First-principles data

Within MVS, CsLuSeTe [R3m] (remark: doubtful) is found to have a hole mass (harmonic mean over directions) of 0.474 m_e. A silver atom occupying an iron lattice site (next to 4 Fe and 4 Ge) in Fe3Ge [#225] (x_Ag = 8.33%) was studied in DFT (PBEsol), where its density of states within about 0.4 eV of the Fermi level equals 0.831 states/eV per atom, its spin polarisation near the Fermi level equals -6.50 %, its net spin moment of the cell equals 19.91 μB and its largest spin moment on one atom equals 2.547 μB. Rb3Au2I [#139] was studied in DFT (r2SCAN), where its electron density of states mass equals 1.6 m_e, its effective density of conduction states at 300 K equals 5.2e+19 per cm³, its distance to the next conduction band equals 0.08 eV, its hole mass equals 2.9 m_e, its hole density of states mass equals 10 m_e and its effective density of valence states at 300 K equals 8.3e+20 per cm³. Within DFT (r2SCAN), Rb2NaZn2F7 [#139] is found to have an energy above hull of 51 meV/atom, a cohesive energy of 3.76 eV/atom and a density of 4.27 g/cm³. Within r2SCAN+U, In2V2O7 [#12] is found to have a density of 5.02 g/cm³ and an energy above competing phases of 26 meV/atom. Within DFT (r2SCAN), Cu5AgZn6 [#65] is found to have an elastic constant (C11) of 177 GPa, an elastic constant (C12) of 82.5 GPa, an elastic constant (C13) of 127 GPa, an elastic constant (C22) of 176 GPa, an elastic constant (C23) of 124 GPa and an elastic constant (C33) of 132 GPa. Within r2SCAN+U, tavorite-type basic iron sulfate [#15] is found to have a distance to the next valence band of its spin of 0.00 eV. CsRbSnS3 [#12] was studied in r2SCAN+rVV10 shifted to the HSE06 gap, where its onset of direct absorption at 1 per μm equals 3.62 eV, its calculated onset above band gap equals 0.14 eV, its onset of direct absorption at 10 per μm equals 4.03 eV, its direct absorption at 589 nm equals 0.00 per μm and its efficiency of an ideal solar cell 0.5 μm thick by direct absorption equals 0.8 %.